CuZn₂InSe₄ [#82]
functional: r2SCAN meta-GGA
magnetic moment: 0.00 μB per formula unit

Ho₂CF₂ [#164]
functional: HSE06+D3
remark: 4f moments left out
magnetic moment: 0.00 μB per formula unit

NbCr2MnO8 [Cm]
functional: HSE06 hybrid DFT
remark: another spin order may be lower
magnetic moment: 8.00 μB per formula unit

GdB3O6 [C2/c]
functional: r2SCAN meta-GGA
magnetic moment: 7.0 μB per formula unit